PBEsol run on As3Ga5NP (No. 1), P1 ordering, 40% unlike pairs (remark: doubtful: it relaxed to a cell whose proportions differ from the given one's by over 8%) finished: energy measured from that of the Cm ordering with an unlike-pair fraction of 42% = 2.782 meV per atom